DFT results

At the r2SCAN meta-GGA level, Fe₂Co₃Al (space group I4/mmm) shows a net moment per formula unit of 10.00 μB.
According to RPBE, rock-salt VO (space group Fm-3m) (remark: not the ground state) has a total magnetic moment of 2.60 μB per formula unit.
According to r²SCAN+rVV10, HgNp(SO₄)₂ (space group P-3m1) has a total spin moment of 0.00 μB/formula unit.
At the r2SCAN meta-GGA level, LiLa(CN₂)₂ (space group C2/c) shows a net moment per formula unit of 0.00 μB.
At the DFT (PBE) level, beta-Ti₃Au shows a total spin moment of 0.00 μB/formula unit.
According to r²SCAN+U+rVV10, FeTa₃O₆F₆ (space group R3m) has a total spin moment per formula unit of 0.00 μB.
According to r2SCAN meta-GGA, Mo3MnB4 (space group Pm) has a magnetic moment per formula unit of 0.00 μB.
According to r²SCAN+rVV10, Ba₂MnGaS₅ (space group Cmc2₁) has a net magnetic moment of 0.00 μB/formula unit.
According to r2SCAN meta-GGA, Li5AlS4 (space group P21/m) has a magnetic moment per formula unit of 0.00 μB.
At the r2SCAN meta-GGA level, Ba₇In₂P₂ (space group Cmmm) shows a total spin moment of 2.79 μB per formula unit.
At the r²SCAN+rVV10 level, Mg5CrAs4 (space group C2/m) shows a net moment per formula unit of 0.00 μB.
According to r2SCAN meta-GGA, Tl2MnCl6 (space group Fm-3m) has a total spin moment of 0.00 μB per formula unit.
According to r2SCAN meta-GGA, NdRe₂Ge₂ (space group Imma) (remark: 4f moments left out) has a magnetic moment per formula unit of 0.00 μB.
According to DFT (PBEsol), Mn₁₀PbSi (space group C2/m) (remark: doubtful; another spin order may be lower) has a total magnetic moment of 6.28 μB per formula unit.
According to r2SCAN meta-GGA, CsCl-type CoSi has a net moment of 0.89 μB/formula unit.
At the r2SCAN meta-GGA level, PtNi₅ (space group P-62m) shows a total spin moment of 4.07 μB per formula unit.
According to HSE06 hybrid DFT, PbBi₄Mg₂Ti₃O₁₅ (space group P1) has a total spin moment of 0.00 μB/formula unit.
At the HSE06 hybrid DFT level, KPb4V3O12 (space group P-3) shows a total spin moment of 0.00 μB per formula unit.
According to r²SCAN+rVV10, MnIrO₄ (space group I4₁md) has a total magnetic moment per formula unit of 0.00 μ_B.
According to r²SCAN+U, GaSnMoO₆ (space group P4₂nm) has a net moment of 0.00 μB/formula unit.
At the r2SCAN meta-GGA level, LaPd₂In (space group P6₃/mmc) shows a total magnetic moment per formula unit of 0.00 μB.
At the DFT (PBE) level, FeGe₂ (space group P4/mmm) shows a magnetic moment of 0.16 μB per formula unit.
At the r2SCAN meta-GGA level, KV₄O₁₀F (space group Cmc2₁) shows a total magnetic moment of 0.00 μB/formula unit.
According to rSCAN, CoP₂O₆ (space group P4₂/mnm) (remark: another spin order may be lower) has a total magnetic moment of 3.00 μB/formula unit.
According to r2SCAN meta-GGA, Ni₅BeB₂ (space group I4/mcm) has a magnetic moment per formula unit of 0.00 μB.
According to r2SCAN meta-GGA, YFeIr (space group Imma) has a total spin moment per formula unit of 2.69 μB.
At the PBE+U level, LiFeF₆ (space group R-3) shows a total magnetic moment of 0.00 μB per formula unit.
At the r²SCAN+rVV10 level, KGdHgS3 (space group Cmcm) shows a total spin moment of 0.00 μB per formula unit.
According to r²SCAN+rVV10, KScP₄O₁₂ (space group C2/c) has a magnetic moment of 0.00 μB/formula unit.
At the r²SCAN+U+rVV10 level, NaMnO₂ (space group Pmmn) shows a total magnetic moment of 0.00 μB per formula unit.
At the r²SCAN+SOC level, Heusler Co2MnGa (space group Fm-3m) shows a net moment of 4.43 μB/formula unit.
According to r²SCAN+rVV10, CaGeTe2 (space group Pm) has a magnetic moment per formula unit of 0.00 μB.